monoclinic InGaZnO4 (space group P2/m), missing Zn atom adjacent to a Li dopant on a Zn site, ordered alloy phase by HSE06 => ε(-2/-3) − E_v 1.81 eV, E_c − ε(-2/-3) 1.18 eV
trigonal Ca2SBr2 (space group P-3m1) by HSE06 => calculated minimum vertical gap between the valence and conduction bands 5.30 eV
tetragonal KLa2PtO5 (space group P4/mbm) by r2SCAN => absolute value of the spin moment μ_S at the Pt site (SOC included) 0.20 Bohr magnetons
orthorhombic CdUO4 (space group Cmmm), T = 600 K by r2SCAN => median group velocity v_g of the heat carriers in the direction of maximum thermal conductivity 2.5 km s⁻¹, median τ_ph (heat carriers, highest-κ direction) 3.4 ps
monoclinic Y4Bi8Ta3NbO28 (space group P2/m) by r2SCANh => V/N 14.0 Å³/atom
GaAlB3N5 (space group R3m), at 10 GPa by PET-MAD-S 1.6 (machine-learned potential) => isotropic average of the lattice thermal conductivity tensor at 300 K 76.48 W/(m K), phonon thermal conductivity perpendicular to the c-axis at 300 K 98.40 W/(m K), average κ_L at 300 K (isotopically pure) 82.73 W/(m K)
dolomite CaMg(CO3)2 (space group R-3), missing O atom by r2SCAN with HSE06 band edges => full width at half maximum of the emission band at 300 K for electron capture at charge +1 1.08 eV
rhombohedral Ba4ZrRu3O12 (space group R-3m) by PBEsol => formation energy per atom -2.28 eV per atom